amorphous 81.9SiO₂-6.4B₂O₃-11.7ZrO₂ (mol%) / r2SCAN (remark: a learned potential made the glass) / static dielectric constant: 4.733
orthorhombic ordered Ga₀.₆Al₀.₄P₀.₆Sb₀.₄ (space group Imm2) / SevenNet-0 (machine-learned potential) / volume: 23.8 Å³/atom
rhombohedral Na₂TlCrBr₆ (space group R3) / r2SCAN+U+rVV10 / energy above hull: 63 meV/atom / density: 4.39 g/cm³ / formation energy with spin-orbit coupling: -1.233 eV/atom
orthorhombic Cs₂Cu₂ZrTe₄ (space group C222) / r2SCAN+rVV10 shifted to the HSE06 gap / refractive index at 589 nm (along a): 2.99 / refractive index at 589 nm (along b): 2.77 / refractive index at 589 nm (along c): 2.97
trigonal LaMgIr₂Ge₂ (space group P-3m1) / r2SCAN / interband ε2 (0.5 eV): 46 / interband ε2 (0.75 eV): 25 / interband ε2 (1 eV): 13 / interband ε2 (1.25 eV): 11 / interband ε2 (1.5 eV): 15 / interband ε2 (2 eV): 17
cubic Fe₇Ir (space group Im-3m), temperature: 1600 / PET-OMat, by classical dynamics / mean linear thermal expansion from 300 K to 1600 K in dynamics under a universal potential: 11.5 10⁻⁶/K
defect chalcopyrite zinc gallium selenide, Hᵢ defect, in the growth environment that most promotes this defect / r2SCAN with HSE06 band edges / formation energy with Fermi level at valence band top (charge +1): 0.23 eV / formation energy with Fermi level at valence band top (charge -1): 3.94 eV
monoclinic HfPd₂Se₆ (space group C2/m) / HSE06 / calculated smallest direct gap: 1.029 eV
Ca5Si2N6 (space group C2/m), interstitial Ca, in the growth that favours it most / r2SCAN with HSE06 band edges (remark: further charges may be stable) / formation energy with Fermi level at valence band top (charge +2): -2.27 eV
Rb5NaAs2 (space group P63/mmc) / r2SCAN+rVV10 / hole mass (in the ab plane): 4.4 m_e / hole mass (along c): 3.0 m_e
monoclinic Sr₂Mg₃H₁₀ (space group C2/m) / r2SCAN shifted to the HSE06 gap / refractive index at 589 nm (at 35° from c): 1.99 / refractive index at 589 nm (at 14° from a): 2.01 / refractive index at 589 nm (along b): 2.01
cubic Ba₂ZnSeO₆ (space group Fm-3m) / PBEsol / lowest optical phonon at the zone centre (negative if imaginary): 132.4 cm⁻¹
tetragonal NH₄InCl₄ (space group I4₁/a) / r2SCAN+rVV10 / field gradient Vzz (Cl): 16.5 ×10²¹ V/m² / field gradient's asymmetry (Cl): 0.10 / quadrupole coupling size (Cl): 32.6 MHz / highest NQR line (Cl): 16.3 MHz
rhombohedral Sc₄MgRh₂Ga (space group R-3m) / r2SCAN / electrons per atom (filled shells, Sc 3d): 1.9 / band centre from the Fermi level (filled shells, Sc 3d): -1.97 eV / electrons per atom (filled shells, Rh 4d): 8.4 / band centre from the Fermi level (filled shells, Rh 4d): -2.65 eV / electrons per atom (filled shells, Ga 4s): 1.3 / band centre from the Fermi level (filled shells, Ga 4s): -6.66 eV
orthorhombic Ba₂Si₅N₈ (space group Pmn2₁) / r2SCAN / electron Frohlich coupling: 2.78 / electron polaron binding: 197 meV / hole Frohlich coupling: 3.71 / hole polaron binding: 264 meV / mean longitudinal polar phonon: 67 meV
orthorhombic Y₃ScSb₂ (space group Immm) / r2SCAN+rVV10 / states at the Fermi level per eV per atom of its element (Y 4d): 1.18 / states at the Fermi level per eV per atom of its element (Sc 3d): 1.09 / states at the Fermi level per eV per atom of its element (Sb 5s): 0.009 / states at the Fermi level per eV per atom of its element (Sb 5p): 0.071
rhombohedral BaSrPdSi (space group R3m) / r2SCAN+rVV10 / field gradient Vzz (Ba): -7.21 ×10²¹ V/m² / field gradient's asymmetry (Ba): 0.00 / quadrupole coupling size (Ba): 41.1 MHz / highest NQR line (Ba): 20.6 MHz / field gradient Vzz (Sr): 0.09 ×10²¹ V/m² / field gradient's asymmetry (Sr): 0.00
rhombohedral AgTaCl₆ (space group R-3) / RS-DDH+SOC / calculated smallest direct gap: 4.071 eV
cubic MgNbCu₂ (space group Fm-3m) / r2SCAN / density of states within about 0.2 eV of the Fermi level: 0.511 states/eV per atom / mean Fermi velocity: 4.504 10⁵ m/s / shear modulus (Hill average): 59.29 GPa / Young's modulus (Hill average): 154.8 GPa / elastic constant C11: 177.4 GPa / elastic constant C12: 110.3 GPa
CuScS2 (space group R3m) / r2SCAN shifted to the HSE06 gap / refractive index at 589 nm (across c): 3.16 / refractive index at 589 nm (along c): 3.26
cubic tristrontium tungstate (space group Fm-3m) / MPB, on r2SCAN with the gap of HSE06 / least pitch of two waveguides at 450 nm: 790 nm
Sr12Ga6Al (space group Im-3) / r2SCAN / quadrupole coupling size (Ga): 21.9 MHz / highest NQR line (Ga): 11.5 MHz / field gradient Vzz (Al): 0.00 ×10²¹ V/m²
monoclinic CaSb₂S₄ (space group C2) / r2SCAN / refractive indices for light polarised (along b): 2.397 / refractive indices for light polarised (at θ = 38° from z and φ = 180° from x): 2.812 / refractive indices for light polarised (at θ = 52° from z and φ = 0° from x): 2.823
rhombohedral Ta₉W₃Fe₁₄ (space group R3m) / r2SCAN / density: 13.48 g/cm³ / energy above competing phases: 25 meV/atom / cohesive energy: 6.25 eV/atom / states at Fermi level: 0.74 per eV per atom